[r2SCAN+D4] As₂Te₃ [Ia3̄, no. 206]: total magnetic moment = 0.00 μB per formula unit
[hybrid DFT (HSE06)] K5NaMnCl8 [Immm] (remark: another spin order may be lower): total magnetic moment = 5.00 μB per formula unit
[DFT (r2SCAN)] LuCu₆In₆ [Immm, no. 71]: total magnetic moment = 0.00 μB per formula unit
[DFT (LDA)] Cr₂PBi [P6̄m2, no. 187] (remark: another spin order may be lower): total magnetic moment = 6.03 μB per formula unit
[DFT (r2SCAN)] BaNi₅InP₂ [P4/mmm, no. 123]: total magnetic moment = 0.00 μB per formula unit
[TM] Co₂Cu₇Sn₃ [P3m1, no. 156] (remark: another spin order may be lower): total magnetic moment = 1.77 μB per formula unit
[DFT (r2SCAN)] CrMnRu₂ [Amm2, no. 38]: total magnetic moment = 0.00 μB per formula unit
[r2SCAN+rVV10] LaIn5 [Immm]: total magnetic moment = 0.00 μB per formula unit
[DFT (r2SCAN)] half-Heusler TbNiBi (remark: 4f moments left out): total magnetic moment = 0.00 μB per formula unit
[PBE+D3(BJ)] VSe₂ [P3̄m1, no. 164] (remark: doubtful): total magnetic moment = 0.34 μB per formula unit
[r2SCAN+rVV10] C₉H₁₁ClCu₂O₁₀ [Cmcm, no. 63]: total magnetic moment = 0.00 μB per formula unit
[r2SCAN+D3] SiS₂ [I4/mcm, no. 140]: total magnetic moment = 0.00 μB per formula unit
[DFT (r2SCAN)] ZrWRe₂N₆ [Amm2, no. 38]: total magnetic moment = 0.00 μB per formula unit
[DFT (r2SCAN)] Zr₂₆Ni₂₇Sn₂₆Sb [F4̄3m, no. 216]: total magnetic moment = 0.00 μB per formula unit
[r2SCAN+rVV10] TmAgGeTe3 [P3m1] (remark: 4f moments left out): total magnetic moment = 0.00 μB per formula unit
[r2SCAN+U] Fe₁₄O₁₅ [P1̄, no. 2]: total magnetic moment = 0.00 μB per formula unit
[DFT (r2SCAN)] MgAg₆Al₂ [Immm, no. 71]: total magnetic moment = 0.00 μB per formula unit
[MN15-L] Co₂Ni₃ [I4/mmm, no. 139]: total magnetic moment = 6.07 μB per formula unit
[r2SCAN+U+rVV10] CoS2O6F2 [P-3]: total magnetic moment = 3.00 μB per formula unit
[r2SCAN+rVV10] CaInN [P63mc]: total magnetic moment = 0.00 μB per formula unit
[DFT (LDA)] Ba2FeNbO6 [Fm-3m] (remark: other calculations of this phase find no net moment): total magnetic moment = 4.71 μB per formula unit
[r2SCAN+rVV10] MgCdZnP₂ [P3m1, no. 156]: total magnetic moment = 0.00 μB per formula unit
[DFT (PBE)] Cs₂NiO₂ [I4/mmm, no. 139]: total magnetic moment = 0.00 μB per formula unit
[r2SCANh] CdZnI4 [I-4]: total magnetic moment = 0.00 μB per formula unit
[r2SCAN+rVV10] Zr₂SnO₅ [P1̄, no. 2]: total magnetic moment = 0.00 μB per formula unit
[mBEEF] Cr₃RuAl₄ [P4/mmm, no. 123] (remark: another spin order may be lower): total magnetic moment = 9.39 μB per formula unit
[r2SCAN+U] Cs2SrCoO4 [P21/m]: total magnetic moment = 0.00 μB per formula unit
[r2SCANh] La₁₂Sb₃PO₂₈ [C2/m, no. 12]: total magnetic moment = 0.00 μB per formula unit
[PBEsol+SOC] Fe₃Ni₂ [Pmna, no. 53]: total magnetic moment = 8.86 μB per formula unit
[DFT (r2SCAN)] CaCo₂P₂ [I4/mmm, no. 139]: total magnetic moment = 1.41 μB per formula unit
[LDA+SOC] MnPt₂Ga [Fm3̄m, no. 225] (remark: another spin order may be lower): total magnetic moment = 4.03 μB per formula unit
[DFT (r2SCAN)] BaPdSb [Pnma]: total magnetic moment = 0.00 μB per formula unit